Q: What does PBEsol+DMFT give for WMn2Pt (space group P4/mmm) (+1.6% uniaxial strain along [110])?
A: The largest long-lived d-shell local moment in the paramagnetic state is 1.081 μ_B, the largest unscreened (instantaneous) d-shell local moment is 2.247 μ_B and the quasiparticle mass renormalization is 2.358.

Task: estimate the PBEsol+DMFT result for MoCr4Al (space group F-43m) (+1.5% uniaxial strain along [110]).
Answer: largest long-lived d-shell local moment in the paramagnetic state 0.159 μ_B, largest unscreened (instantaneous) d-shell local moment 1.947 μ_B and quasiparticle mass renormalization 1.232

Task: estimate the PBEsol+DMFT result for trigonal Co2AlSi2 (space group P-3m1, no. 164).
Answer: largest long-lived d-shell local moment in the paramagnetic state 0.035 μ_B, largest unscreened (instantaneous) d-shell local moment 1.284 μ_B and quasiparticle mass renormalization 1.186

Task: estimate the PBEsol+DMFT result for CrWB2 (space group I41md).
Answer: largest long-lived d-shell local moment in the paramagnetic state 0.272 μ_B, largest unscreened (instantaneous) d-shell local moment 1.895 μ_B and quasiparticle mass renormalization 1.206

Task: estimate the PBEsol+DMFT result for the (010) surface of In2MnNiO6 (space group P21/c) (5.3 Å film).
Answer: largest long-lived d-shell local moment in the paramagnetic state 2.920 μ_B and largest unscreened (instantaneous) d-shell local moment 3.123 μ_B

Task: estimate the PBEsol+DMFT result for rhombohedral Cu2CrSbTe4 (space group R-3m, no. 166) (2:2 superlattice).
Answer: largest long-lived d-shell local moment in the paramagnetic state 3.547 μ_B and largest unscreened (instantaneous) d-shell local moment 3.726 μ_B

Task: estimate the PBEsol+DMFT result for orthorhombic SrCu2O3 (space group Cmmm, no. 65) (under +3.6% shear between [001] and [010]).
Answer: largest long-lived d-shell local moment in the paramagnetic state 0.797 μ_B and largest unscreened (instantaneous) d-shell local moment 0.921 μ_B

Q: What does PBEsol+DMFT give for triclinic Rb2Mn3O4 (space group P-1, no. 2) (remark: not the ground state)?
A: The largest long-lived d-shell local moment in the paramagnetic state is 4.814 μ_B and the largest unscreened (instantaneous) d-shell local moment is 4.833 μ_B.

Q: What does PBEsol+DMFT give for orthorhombic Zn5MnPt6 (space group Immm, no. 71) (remark: not the ground state)?
A: The largest long-lived d-shell local moment in the paramagnetic state is 3.916 μ_B and the largest unscreened (instantaneous) d-shell local moment is 4.015 μ_B.

Q: What does PBEsol+DMFT give for tetragonal NiCuSn (space group I4mm, no. 107) (at 8 gigapascals)?
A: The largest long-lived d-shell local moment in the paramagnetic state is 0.019 μ_B, the largest unscreened (instantaneous) d-shell local moment is 0.913 μ_B and the quasiparticle mass renormalization is 1.120.

Task: estimate the PBEsol+DMFT result for K2Li2RhO4 (space group C2/m).
Answer: largest long-lived d-shell local moment in the paramagnetic state 0.750 μ_B and largest unscreened (instantaneous) d-shell local moment 1.414 μ_B

Task: estimate the PBEsol+DMFT result for BaPdF5 (space group Immm) (+0.5% biaxial strain in the (001) plane).
Answer: largest long-lived d-shell local moment in the paramagnetic state 0.877 μ_B and largest unscreened (instantaneous) d-shell local moment 1.158 μ_B

Q: What does PBEsol+DMFT give for tetragonal Ti3CuAl2 (space group P4/mmm, no. 123)?
A: The largest long-lived d-shell local moment in the paramagnetic state is 0.284 μ_B, the largest unscreened (instantaneous) d-shell local moment is 1.686 μ_B and the quasiparticle mass renormalization is 1.280.

Q: What does PBEsol+DMFT give for Ti8Co7Ir (space group I4/mmm) (at 12 GPa)?
A: The largest long-lived d-shell local moment in the paramagnetic state is 0.613 μ_B, the largest unscreened (instantaneous) d-shell local moment is 1.617 μ_B and the quasiparticle mass renormalization is 1.627.

Q: What does PBEsol+DMFT give for WTiSi2C4 (space group P3m1) (P3m1 order with 10% unlike pairs)?
A: The largest long-lived d-shell local moment in the paramagnetic state is 0.080 μ_B, the largest unscreened (instantaneous) d-shell local moment is 1.489 μ_B and the quasiparticle mass renormalization is 1.023.

Task: estimate the PBEsol+DMFT result for orthorhombic Ti3RuCN3 (space group Pmm2, no. 25).
Answer: largest long-lived d-shell local moment in the paramagnetic state 0.054 μ_B, largest unscreened (instantaneous) d-shell local moment 1.423 μ_B and quasiparticle mass renormalization 1.138